DFT results

At the r2SCAN meta-GGA level, sulvanite copper niobium sulfide (P-43m, #215) shows a Kurtz–Perry effective second-harmonic generation coefficient d_KP of 6.47 pm/V, a maximum SHG coefficient d for parallel pump and harmonic polarizations of 8.84 pm/V, an index of refraction of 2.475 and a Miller coefficient of 0.048 pm/V. At the r2SCAN meta-GGA level, BiGaTe (Pm) shows a Kurtz–Perry effective second-harmonic generation coefficient d_KP of 40.1 pm/V, a maximum SHG coefficient d for parallel pump and harmonic polarizations of 64.6 pm/V and a Miller coefficient of 0.055 pm/V.